{"formula": "HfTi3MoC5", "sg": "R3m", "xc": "vdW-DF-C09", "volume of the conventional unit cell (hexagonal axes, Z = 3) [Å³]": 314.6, "volume per atom [Å³]": 10.49}
{"formula": "AuNbF6", "sg": "Fm-3m, #225", "xc": "PBE0", "volume of the conventional unit cell [Å³]": 696.6, "number of formula units Z": 4}